Calculated properties

PBE+U predicts that tetragonal sodium lanthanum cobalt fluoride NaLaCo$_{2}$F$_{8}$ (space group I422) has a cell volume V (24 atoms) of 333.4 Å³.
r2SCAN+rVV10 gives orthorhombic calcium zinc tin oxide Ca$_{2}$ZnSn$_{2}$O$_{7}$ (space group Cmc2$_{1}$) a cell volume V of 591.8 Å³ and a number of formula units Z of 4.
GGA-PBEsol gives orthorhombic GeSnO$_{3}$ (space group Amm2) a cell volume V (Z = 2) of 132.4 Å³ and a volume per atom of 13.24 Å³.
rVV10 predicts that RuTeF (space group P3m1) has a cell volume V of 57.32 Å³, a number of atoms in the cell of 3 and a volume per atom of 19.11 Å³.
r²SCAN predicts that trigonal intermetallic FePt$_{2}$Al$_{3}$ (space group P$\bar{3}$m1) has a cell volume V of 82.08 Å³ and a number of atoms in the cell of 6.
GGA-PBEsol predicts that orthorhombic CuTaTe3 (space group Amm2, no. 38) has a cell volume V (10 atoms) of 242.3 Å³ and a volume per atom of 24.23 Å³.
rev-vdW-DF2 gives trigonal In$_{2}$TeSe (space group P3m1) a cell volume V of 263.0 Å³, a number of formula units Z of 2 and a volume per atom of 32.87 Å³.
r2SCAN+rVV10 gives orthorhombic Cd(IO$_{3}$)$_{2}$ (space group Aea2) a cell volume V (36 atoms) of 512.3 Å³.